Simulation summary

[MACE-MPA-0 (machine-learned potential)] Y3AlN4 in R-3m: unit cell volume (hexagonal axes) = 315.8 Å³, number of formula units Z = 3
[DFT-PBEsol] FeNi6Ge in P4/mmm: volume of the unit cell (Z = 1) = 86.41 Å³, volume per atom = 10.80 Å³
[DFT-r2SCAN] CoZnAl2 in P42/mnm: unit cell volume (Z = 4) = 237.4 Å³
[r²SCAN+rVV10] Sr2NH in R-3m: unit cell volume (hexagonal axes) = 233.9 Å³, number of atoms in the cell = 12, volume per atom = 19.49 Å³
[DFT-r2SCAN] NbPS in Immm: unit cell volume = 196.2 Å³, number of formula units Z = 4, volume per atom = 16.35 Å³
[DFT-PBEsol] Y2Sc2InN5 in C2/m: volume of the unit cell = 509.2 Å³, number of formula units Z = 4
[r²SCAN+D3(BJ)-ATM] Ba4N2HCl in R-3m: unit cell volume (hexagonal axes, 24 atoms) = 612.7 Å³
[r²SCAN+rVV10] BeGeAs2 in I-42d: volume of the unit cell (16 atoms) = 313.4 Å³
[PET-MAD-S 1.6 (machine-learned potential)] Rb2AcYTeS3 in Pm: cell volume V (8 atoms) = 259.8 Å³
[SevenNet-0 (machine-learned potential)] NiAs-type molybdenum mononitride in P63/mmc: volume of the unit cell = 40.70 Å³, number of formula units Z = 2
[DFT-r2SCAN] Ba2Zn3Si in Fmmm: cell volume V (Z = 8) = 1331 Å³
[PET-OMat-S (machine-learned potential)] K2In2S3Te in C2: unit cell volume = 534.9 Å³, number of atoms in the cell = 16
[r²SCAN+rVV10] Ca2H3I in P-3m1: conventional cell volume = 98.58 Å³, number of atoms in the cell = 6
[SevenNet-l3i5 (machine-learned potential)] SrVN2 in P21/c: cell volume V (Z = 4) = 245.5 Å³
[DFT-r2SCAN] Be4P6N12Te in I-43m: cell volume = 497.7 Å³, number of atoms in the cell = 46, volume per atom = 10.82 Å³
[DFT-r2SCAN] La2AlO4 in I4/mmm: volume of the unit cell (Z = 2) = 178.8 Å³
[DFT-r2SCAN] Sr2PtAu in Amm2: volume of the conventional unit cell (Z = 2) = 222.4 Å³, volume per atom = 27.80 Å³
[DFT-PBEsol] wurtzite zinc sulphide: conventional cell volume (4 atoms) = 76.69 Å³, volume per atom = 19.17 Å³
[DFT-HSE06] PbBrF in P4/nmm: volume of the conventional unit cell (Z = 2) = 138.9 Å³
[DFT (LDA)] CaBe5P4 in P-3m1: unit cell volume (10 atoms) = 134.0 Å³
[SCAN+rVV10] LaHgBiO in P4/nmm: cell volume V = 187.9 Å³, number of formula units Z = 2
[DFT-PBE] Sc2Tl in P63/mmc: volume of the conventional unit cell = 140.2 Å³, number of atoms in the cell = 6
[DFT-r2SCAN] KRuF6 (potassium hexafluororuthenate(V)) in R-3: unit-cell volume (hexagonal axes) = 342.1 Å³, number of atoms in the cell = 24
[DFT-PBEsol] AgCdGaTe2Se in Cc: unit-cell volume (24 atoms) = 704.2 Å³